DFT results

Crystal; Space group; Theory; Remark; Result
kesterite Ag2ZnSnTe4; -; HSE06 with spin–orbit coupling; -; "equilibrium electron-hole pair density of the undoped crystal at 600 K 1.4e+16 per cm³; equilibrium electron-hole pair density of the undoped crystal at 900 K 3.7e+17 per cm³"
Ag3CrO4F; P-43m, no. 215; r²SCAN with spin–orbit coupling; The undoped crystal's own electrons and holes change the coefficient by 10 μV/K or more up to 10¹⁸ per cm³ at 900 K, and the second set's often at heavier doping and lower temperature too. Those values hang on the gap, and on giving electrons and holes the same relaxation time. r2SCAN usually makes a gap too narrow. HSE06 gives these bands a gap of 2.45 eV; equilibrium electron-hole pair density of the undoped crystal at 900 K 1.2e+17 per cm³
Cu2SiS3; Imm2, no. 44; HSE06 with spin–orbit coupling; -; "equilibrium electron-hole pair density of the undoped crystal at 600 K 2.2e+15 per cm³; equilibrium electron-hole pair density of the undoped crystal at 900 K 1.6e+17 per cm³"
iron tantalum sulfide FeTa2S6; Cm, no. 8; r²SCAN with spin–orbit coupling; The undoped crystal's own electrons and holes change the coefficient by 10 μV/K or more up to 10¹⁸ per cm³ at 900 K, and the second set's often at heavier doping and lower temperature too. Those values hang on the gap, and on giving electrons and holes the same relaxation time. r2SCAN usually makes a gap too narrow; "equilibrium electron-hole pair density of the undoped crystal at 600 K 4.1e+15 per cm³; equilibrium electron-hole pair density of the undoped crystal at 900 K 4.7e+17 per cm³"
barium silver antimonide BaAgSb; P6_3/mmc, no. 194; r²SCAN with spin–orbit coupling; The undoped crystal's own electrons and holes change the coefficient by 10 μV/K or more up to 10¹⁸ per cm³ at 300 K, up to 10¹⁹ at 600 K and up to 10¹⁹ at 900 K, and the second set's often at heavier doping and lower temperature too. Those values hang on the gap, and on giving electrons and holes the same relaxation time. r2SCAN usually makes a gap too narrow. HSE06 gives these bands a gap of 0.33 eV; "equilibrium electron-hole pair density of the undoped crystal at 300 K 4.2e+17 per cm³; equilibrium electron-hole pair density of the undoped crystal at 600 K 4.5e+18 per cm³; equilibrium electron-hole pair density of the undoped crystal at 900 K 1.5e+19 per cm³"
half-Heusler LiZnAs; F-43m; HSE06 with spin–orbit coupling; -; equilibrium electron-hole pair density of the undoped crystal at 900 K 3.6e+15 per cm³
PtSnS; Pca21; r²SCAN with spin–orbit coupling; The undoped crystal's own electrons and holes change the coefficient by 10 μV/K or more up to 10¹⁹ per cm³ at 900 K, and the second set's often at heavier doping and lower temperature too. Those values hang on the gap, and on giving electrons and holes the same relaxation time. r2SCAN usually makes a gap too narrow. HSE06 gives these bands a gap of 1.03 eV; "equilibrium electron-hole pair density of the undoped crystal at 600 K 4.9e+16 per cm³; equilibrium electron-hole pair density of the undoped crystal at 900 K 1.4e+18 per cm³"
potassium palladium phosphide K2PdP2; Cmcm, no. 63; r²SCAN with spin–orbit coupling; The undoped crystal's own electrons and holes change the coefficient by 10 μV/K or more up to 10¹⁸ per cm³ at 900 K, and the second set's often at heavier doping and lower temperature too. Those values hang on the gap, and on giving electrons and holes the same relaxation time. r2SCAN usually makes a gap too narrow. HSE06 gives these bands a gap of 1.77 eV; "equilibrium electron-hole pair density of the undoped crystal at 600 K 1.6e+16 per cm³; equilibrium electron-hole pair density of the undoped crystal at 900 K 8.9e+17 per cm³"
LaAsTe; Pnma, no. 62; r²SCAN with spin–orbit coupling; The undoped crystal's own electrons and holes change the coefficient by 10 μV/K or more up to 10¹⁸ per cm³ at 300 K, up to 10¹⁹ at 600 K and up to 10²⁰ at 900 K, and the second set's often at heavier doping and lower temperature too. Those values hang on the gap, and on giving electrons and holes the same relaxation time. r2SCAN usually makes a gap too narrow. HSE06 gives these bands a gap of 0.39 eV; "equilibrium electron-hole pair density of the undoped crystal at 300 K 2.2e+17 per cm³; equilibrium electron-hole pair density of the undoped crystal at 600 K 5.6e+18 per cm³; equilibrium electron-hole pair density of the undoped crystal at 900 K 2.4e+19 per cm³"
tungsten aluminum boride MAB phase; -; r²SCAN with spin–orbit coupling; The undoped crystal's own electrons and holes change the coefficient by 10 μV/K or more up to 10²¹ per cm³ at 300 K, up to 10²¹ at 600 K and up to 10²¹ at 900 K, and the second set's often at heavier doping and lower temperature too. Those values, of which some even have their sign reversed, hang on the overlap, and on giving electrons and holes the same relaxation time. r2SCAN can close a real gap. HSE06 gives these bands no gap; "equilibrium electron-hole pair density of the undoped crystal at 300 K 1.4e+21 per cm³; equilibrium electron-hole pair density of the undoped crystal at 600 K 1.5e+21 per cm³; equilibrium electron-hole pair density of the undoped crystal at 900 K 1.7e+21 per cm³"
strontium magnesium silicide SrMgSi; Pnma, no. 62; r²SCAN with spin–orbit coupling; The undoped crystal's own electrons and holes change the coefficient by 10 μV/K or more up to 10¹⁸ per cm³ at 300 K, up to 10¹⁹ at 600 K and up to 10²⁰ at 900 K, and the second set's often at heavier doping and lower temperature too. Those values, of which some even have their sign reversed, hang on the gap, and on giving electrons and holes the same relaxation time. r2SCAN usually makes a gap too narrow. HSE06 gives these bands a gap of 0.35 eV; "equilibrium electron-hole pair density of the undoped crystal at 300 K 1.3e+17 per cm³; equilibrium electron-hole pair density of the undoped crystal at 600 K 4.3e+18 per cm³; equilibrium electron-hole pair density of the undoped crystal at 900 K 2.2e+19 per cm³"
bismuth indium tin selenide Bi3InSn2Se8; C2/m, no. 12; r²SCAN with spin–orbit coupling; The undoped crystal's own electrons and holes change the coefficient by 10 μV/K or more up to 10²⁰ per cm³ at 300 K, up to 10²⁰ at 600 K and up to 10²¹ at 900 K, and the second set's often at heavier doping and lower temperature too. Those values, of which some even have their sign reversed, hang on the gap, and on giving electrons and holes the same relaxation time. r2SCAN usually makes a gap too narrow. HSE06 gives these bands a gap of 0.08 eV; "equilibrium electron-hole pair density of the undoped crystal at 300 K 7.4e+18 per cm³; equilibrium electron-hole pair density of the undoped crystal at 600 K 2.8e+19 per cm³; equilibrium electron-hole pair density of the undoped crystal at 900 K 5.7e+19 per cm³"
SrCuScTe2S; Cmcm; r²SCAN with spin–orbit coupling; The undoped crystal's own electrons and holes change the coefficient by 10 μV/K or more up to 10¹⁸ per cm³ at 600 K and up to 10¹⁹ at 900 K, and the second set's often at heavier doping and lower temperature too. Those values hang on the gap, and on giving electrons and holes the same relaxation time. r2SCAN usually makes a gap too narrow. HSE06 gives these bands a gap of 0.90 eV; "equilibrium electron-hole pair density of the undoped crystal at 300 K 1.2e+15 per cm³; equilibrium electron-hole pair density of the undoped crystal at 600 K 3.5e+17 per cm³; equilibrium electron-hole pair density of the undoped crystal at 900 K 3.4e+18 per cm³"
Mg3BiN; Pm-3m; HSE06 with spin–orbit coupling; -; "equilibrium electron-hole pair density of the undoped crystal at 600 K 1e+16 per cm³; equilibrium electron-hole pair density of the undoped crystal at 900 K 2.7e+17 per cm³"
gallium(III) sulfide; R-3m, no. 166; HSE06 with spin–orbit coupling; -; "equilibrium electron-hole pair density of the undoped crystal at 600 K 8.9e+15 per cm³; equilibrium electron-hole pair density of the undoped crystal at 900 K 4.4e+17 per cm³"
PbS; Cmcm; r²SCAN with spin–orbit coupling; The undoped crystal's own electrons and holes change the coefficient by 10 μV/K or more up to 10¹⁸ per cm³ at 900 K, and the second set's often at heavier doping and lower temperature too. Those values hang on the gap, and on giving electrons and holes the same relaxation time. r2SCAN usually makes a gap too narrow. HSE06 gives these bands a gap of 1.29 eV; "equilibrium electron-hole pair density of the undoped crystal at 600 K 1.8e+15 per cm³; equilibrium electron-hole pair density of the undoped crystal at 900 K 1.5e+17 per cm³"
thallium lead iodide; Cmcm, no. 63; r²SCAN with spin–orbit coupling; -; equilibrium electron-hole pair density of the undoped crystal at 900 K 2.4e+15 per cm³
LaCoAl4; Pmma; r²SCAN with spin–orbit coupling; The undoped crystal's own electrons and holes change the coefficient by 10 μV/K or more up to 10²⁰ per cm³ at 300 K, up to 10²¹ at 600 K and up to 10²¹ at 900 K, and the second set's often at heavier doping and lower temperature too. Those values, of which some even have their sign reversed, hang on the overlap, and on giving electrons and holes the same relaxation time. HSE06 gives these bands no gap; "equilibrium electron-hole pair density of the undoped crystal at 300 K 5.6e+20 per cm³; equilibrium electron-hole pair density of the undoped crystal at 600 K 6.8e+20 per cm³; equilibrium electron-hole pair density of the undoped crystal at 900 K 8.4e+20 per cm³"
triclinic silver dimolybdate; -; r²SCAN with spin–orbit coupling; -; equilibrium electron-hole pair density of the undoped crystal at 900 K 4e+15 per cm³